First-principles data

Formula & Symmetry & Method & Remark & net moment m per formula unit [μ_B] \\
\hline
trigonal B4GaMg4N & P-3m1, #164 & DFT (r2SCAN) & - & 0.00 \\
monoclinic NiO5RhSc & P21/c, #14 & r²SCAN+U & - & 0.66 \\
trigonal Bi2Fe2Mo2O13 & P312, #149 & DFT (r2SCAN) & the magnetic order is undecided & 2.00 \\
cubic AlCoCuNi & F-43m, #216 & DFT-PBEsol & not the ground state & 1.00 \\
orthorhombic F7GeLiMn & Pnn2, #34 & r²SCAN+rVV10 & - & 0.00 \\
Sr2Ca6Y4Hf17Al5Te12 & I4/mmm & DFT (r2SCAN) & - & 0.00 \\
trigonal Cd2P2Yb & P-3m1, #164 & DFT (r2SCAN) & - & 0.00 \\
tetragonal Fe7Pd9 & I4/mmm, #139 & TM & not the ground state & 3.25 \\
MnAu2 & I4/mmm & DFT-PBEsol & - & 3.98 \\
tetragonal As2BaNi2 & I4/mmm, #139 & DFT (r2SCAN) & - & 0.00 \\
monoclinic Bi2OSr4 & P21/c, #14 & r²SCAN+rVV10 & - & 0.00 \\
triclinic F20O5Te4W & P-1, #2 & r²SCAN+rVV10 & - & 0.00 \\